DFT results

According to r²SCAN + SOC, holes in the valence band of Bi₃InSn₂Se₈ (C2/m, #12) (remark: The undoped crystal's own electrons and holes change the coefficient by 10 μV/K or more up to 10²⁰ per cm³ at 300 K, up to 10²⁰ at 600 K and up to 10²¹ at 900 K, and the second set's often at heavier doping and lower temperature too. Those values, of which some even have their sign reversed, hang on the gap, and on giving electrons and holes the same relaxation time. r2SCAN usually makes a gap too narrow. HSE06 gives these bands a gap of 0.08 eV) has a Seebeck coefficient α for a doping density of 1e+18/cm³ at 900 K of -55 uV/K and a Seebeck coefficient α for a doping density of 1e+21/cm³ at 900 K of 124 uV/K.
According to r²SCAN + SOC, electrons in CaGeSe2 (Pm) (remark: The undoped crystal's own electrons and holes change the coefficient by 10 μV/K or more up to 10¹⁸ per cm³ at 900 K, and the second set's often at heavier doping and lower temperature too. Those values hang on the gap, and on giving electrons and holes the same relaxation time. r2SCAN usually makes a gap too narrow. HSE06 gives these bands a gap of 1.05 eV) has a Seebeck coefficient α for a doping density of 1e+18/cm³ at 900 K of -512 uV/K, a Seebeck coefficient α for a doping density of 1e+19/cm³ at 900 K of -354 uV/K and a Seebeck coefficient α for a doping density of 1e+20/cm³ at 900 K of -180 uV/K.